vdW-DF predicts that cubic CsBaIrH$_6$ (space group F$\bar{4}$3m) has a conventional cell volume (Z = 4) of 617.2 Å³.

GGA-PBE gives tetragonal CaMnBi$_2$ (space group P4/nmm) (remark: not the ground state) a unit-cell volume (Z = 2) of 219.2 Å³.

r²SCAN+rVV10 gives triclinic C$_{16}$H$_{22}$N$_4$NiO$_{10}$S$_2$ (space group P$\bar{1}$) a unit cell volume (55 atoms) of 521.4 Å³ and a volume per atom of 9.480 Å³.

r²SCAN predicts that orthorhombic W$_2$Ni (space group Cmmm) has a cell volume (12 atoms) of 169.0 Å³ and a volume per atom of 14.08 Å³.

PET-OMAD-S+D3(BJ) (machine-learned potential) gives orthorhombic BaSeS (space group Cmcm) a volume of the conventional unit cell of 328.3 Å³ and a number of atoms in the cell of 12.

HSE predicts that orthorhombic BAsO$_4$ (space group C222$_1$) has a cell volume (Z = 4) of 271.9 Å³.

r²SCAN gives Mg3P2 (space group C2/m) a unit cell volume of 596.1 Å³ and a number of formula units Z of 6.

HSE gives tetragonal WRu$_2$Ni (space group I4/mmm) a unit cell volume of 106.0 Å³, a number of atoms in the cell of 8 and a volume per atom of 13.25 Å³.

r²SCAN predicts that monoclinic Ce$_5$NpN$_6$ (space group C2/m) has a volume of the conventional unit cell of 387.6 Å³ and a number of formula units Z of 2.

r²SCAN gives hexagonal PmCuSi (space group P6$_3$/mmc) a cell volume (6 atoms) of 119.3 Å³.

r²SCAN gives Mg3Ta2N4 (space group P63/mmc) a cell volume V of 209.0 Å³ and a number of atoms in the cell of 18.

SevenNet-l3i5 (machine-learned potential) gives monoclinic ScAlO$_3$ (space group Cm) a unit-cell volume of 216.4 Å³ and a number of formula units Z of 4.

PET-MAD-S 1.6+D3(BJ) (machine-learned potential) gives Mg6Zn3HgS2Te8 (space group Cm) a cell volume of 1184 Å³ and a number of atoms in the cell of 40.

MACE-MPA-0 (machine-learned potential) gives cubic VFe$_2$ (space group Fd$\bar{3}$m) a unit cell volume of 289.4 Å³ and a number of atoms in the cell of 24.

SevenNet-0 (machine-learned potential) predicts that NaCl-type SnSe has a unit-cell volume of 222.4 Å³ and a number of formula units Z of 4.

GGA-PBEsol gives tetragonal PbSnO$_2$Se (space group I4mm) a cell volume (10 atoms) of 174.9 Å³.

r²SCAN gives monoclinic Zn$_2$Ga$_2$Al$_3$ (space group C2/m) a conventional cell volume (14 atoms) of 222.7 Å³.

HISS+SOC gives monoclinic Rb$_2$ThSnS$_4$ (space group P2/m) a unit cell volume of 236.1 Å³ and a number of atoms in the cell of 8.

r²SCAN predicts that CaLaB5O10 (space group P21/c) has a unit cell volume of 676.6 Å³ and a number of atoms in the cell of 68.

r²SCAN+rVV10 gives rhombohedral graphite (C) (space group R-3m) a cell volume V (hexagonal axes) of 52.00 Å³, a number of atoms in the cell of 6 and a volume per atom of 8.667 Å³.

GGA-PBEsol predicts that orthorhombic Ba$_2$CdAs$_2$ (space group Ibam) has a unit-cell volume of 635.8 Å³ and a number of formula units Z of 4.

MS2 predicts that rhombohedral Na$_2$Mg(CO$_3$)$_2$ (space group R$\bar{3}$) has a volume of the conventional unit cell (hexagonal axes, 33 atoms) of 341.6 Å³ and a volume per atom of 10.35 Å³.

GGA-PBEsol predicts that hexagonal MnSb has a volume of the unit cell (4 atoms) of 74.43 Å³ and a volume per atom of 18.61 Å³.

r²SCAN+rVV10 gives monoclinic GdTa$_3$O$_9$ (space group P2$_1$/m) a unit-cell volume of 323.2 Å³ and a number of atoms in the cell of 26.